Task: estimate the r2SCAN result for Ca6AgGa2 [#136].
Answer: elastic constant (C11) 49.6 GPa, elastic constant (C12) 20.1 GPa, elastic constant (C13) 19.5 GPa, elastic constant (C33) 60.1 GPa, elastic constant (C44) 23.6 GPa and elastic constant (C66) 19.3 GPa

Q: What does r²SCAN+rVV10 with HSE06 band edges give for Fm-3m LiI(100) on Fm-3m PbS(100), fit 2?
A: The valence offset (film less substrate) is -1.58 eV and the conduction offset (film less substrate) is 2.94 eV.

Q: What does HSE06 give for Cs2AgSb [#63]?
A: The calculated least direct gap is 1.79 eV.

Q: What does the learned potential PET-OMATPES, at its own relaxed structure and not DFT's give for Zn3MoO6 [#19]?
A: The volume in a learned potential, at its own relaxed structure is 11.89 Å³ per atom, the formation energy in a learned potential, at its own relaxed structures is -1.720 eV per atom and the energy above rivals in a learned potential, at its own relaxed structures is 116 meV per atom.

Q: What does r²SCAN+rVV10 give for CoCu3Sn4 [#164]?
A: The volume is 17.8 Å³ per atom.

Task: estimate the r2SCAN result for ZrTiC [C2/m].
Answer: magnetic moment 0.00 μB per atom

Task: estimate the r2SCAN result for Pd6AgZn [#12].
Answer: formation energy -0.19 eV per atom

Task: estimate the r2SCAN result for HfTi5In6 [#71].
Answer: volume 19.6 Å³ per atom

Q: What does r2SCAN give for MgCdS2 [P1]?
A: The volume is 23.2 Å³ per atom.

Task: estimate the r2SCAN result for Ca2ZnN2(001) surface [#139] (terminated by Ca over N, from the bulk band edges).
Answer: surface ionization energy 1.99 eV

Task: estimate the PBEsol result for TiSiO4 [#82] (+1% equibiaxial strain in (001)).
Answer: strain normal to the (001) plane -1.506 %

Task: estimate the BEEF-vdW result for Cd3ZnS3Te [P3m1] (+1.5% biaxial strain in the (0001) plane) (remark: without LO-TO splitting).
Answer: highest zone-center phonon 297 cm⁻¹

Q: What does r2SCAN give for SrPtSi [#198]?
A: The mean Bader charge (Sr) is 1.41 e, the mean Bader charge (Pt) is -2.17 e and the mean Bader charge (Si) is 0.76 e.

Task: estimate the r²SCAN+U result for CrTiWO6 [#102].
Answer: electrons per atom (filled shells, Cr 3d) 4.0, band centre from the valence band top (filled shells, Cr 3d) -2.81 eV, electrons per atom (filled shells, Ti 3d) 1.8, band centre from the valence band top (filled shells, Ti 3d) -4.84 eV, electrons per atom (filled shells, W 5d) 3.2 and band centre from the valence band top (filled shells, W 5d) -4.81 eV

Q: What does r2SCAN give for Ba2CuSi [#38]?
A: The mean Bader basin volume (Ba) is 32.5 Å³, the mean Bader basin volume (Cu) is 25.8 Å³ and the mean Bader basin volume (Si) is 33.3 Å³.

Task: estimate the r2SCAN result for TlGa4AlSb6 [#156].
Answer: formation energy -0.16 eV per atom

Q: What does r²SCAN+rVV10 give for I4/mcm Zr2Ni(101) on P4/nmm ZrSiSe(001)?
A: The work of separation is 1.77 J/m², the shortest distance across is 2.43 Å and the contact potential is -1.34 eV.

Task: estimate the r2SCAN result for AuAlWO6 [#14].
Answer: magnetic moment 0.00 μB per atom

Task: estimate the r2SCAN result for LaMgNiIn3 [#51].
Answer: wavelength (dip in reflectance) 410 nm and reflectance (dip in reflectance) 55 %

Task: estimate the r2SCAN result for Nb3W(010) surface [#65].
Answer: work function 4.60 eV

Q: What does r2SCAN give for Sr2Ag4Sn3Bi [#115]?
A: The quadrupole coupling size (Bi) is 369 MHz and the highest NQR line (Bi) is 61.6 MHz.

Q: What does the study of a defect (r²SCAN, against HSE06's band edges) give for interstitial H in Cu3ScS3 [P-31m]?
A: The defect's formation energy in mid-gap, under the growth that favours it is 1.96 eV.

Task: estimate the r²SCAN+U result for GdCo3O6 [#12].
Answer: formation energy -1.86 eV per atom

Q: What does r2SCAN give for MgHfF6 [#148]?
A: The field gradient Vzz (Mg) is -0.025 ×10²¹ V/m², the field gradient's asymmetry (Mg) is 0.00, the quadrupole coupling size (Mg) is 0.119 MHz, the highest NQR line (Mg) is 0.036 MHz, the field gradient Vzz (Hf) is -0.34 ×10²¹ V/m² and the field gradient's asymmetry (Hf) is 0.00.